First-principles data

SrNiPdSi (R3m)
functional: DFT (PBEsol)
formation energy from the elements: -0.6 eV/atom

monoclinic AlCu₂GaS₂Se₂ (C2, #5)
functional: DFT (r2SCAN)
formation energy from the elements: -0.7 eV/atom

monoclinic Cs₅I₆K (C2/m, #12)
functional: r2SCAN+rVV10
formation energy from the elements: -1.7 eV/atom

Cr7Ge (Pm-3)
functional: hybrid DFT (HSE06)
formation energy from the elements: 1.0 eV/atom

trigonal Cl₆CsKRh (P312, #149)
functional: r2SCAN+rVV10
formation energy from the elements: -1.4 eV/atom

Ge3Se2S (C2/m)
functional: DFT (r2SCAN)
formation energy from the elements: -0.1 eV/atom

TaNi6Ga (P4/mmm)
functional: DFT (r2SCAN)
formation energy from the elements: -0.3 eV/atom

monoclinic FePt₂V₂ (C2/m, #12)
functional: DFT (r2SCAN)
formation energy from the elements: -0.4 eV/atom